DFT results

Sc3N2 (R-3m) | HISS | frequency of the lowest Γ-point optical mode (negative values denote imaginary frequencies): 125.1 cm⁻¹
SrSc2O4 (Ama2), -0.5% biaxial strain in the (010) plane | r²SCAN | frequency of the lowest Γ-point optical mode (negative values denote imaginary frequencies): -57.33 cm⁻¹ | ⟨ε∞⟩: 3.272 | polarization-averaged long-wavelength refractive index: 1.809